compound  symmetry  system  method  density of states within about 0.2 eV of the Fermi energy [states/eV per atom]
ZrCoZn  P-62m  (10-10) surface, 11.7 Å film  PBEsol  0.809
InAg3Au  R3m  -  vdW-DF2  0.287